monoclinic AgAuBr$_3$Cl [#9] was studied in SevenNet-0+D3(BJ) (machine-learned potential), where its unit cell volume (24 atoms) equals 634.2 Å³. trigonal CuGe$_3$Si [#164] was studied in SCAN, where its unit cell volume equals 592.2 Å³, its number of formula units Z equals 6 and its volume per atom equals 19.74 Å³. Within r2SCAN, Ti8Co3Ag [P4/mmm] is found to have a unit cell volume of 181.1 Å³, a number of atoms in the cell of 12 and a volume per atom of 15.09 Å³. Within rev-vdW-DF2, hexagonal AsCa [#189] is found to have a unit cell volume (12 atoms) of 311.6 Å³ and a volume per atom of 25.97 Å³. Y5Sc3As4P4 [C2/m] was studied in optPBE-vdW, where its unit cell volume (32 atoms) equals 718.3 Å³. Within r2SCAN, V3CoNi2Si3 [Amm2] is found to have a unit cell volume of 218.2 Å³ and a number of atoms in the cell of 18. Within PBE0, pyrochlore Ho$_2$O$_7$Ti$_2$ is found to have a unit cell volume (Z = 8) of 1011 Å³ and a volume per atom of 11.49 Å³. Within WC, cubic HK [#225] is found to have a unit cell volume (Z = 4) of 177.5 Å³.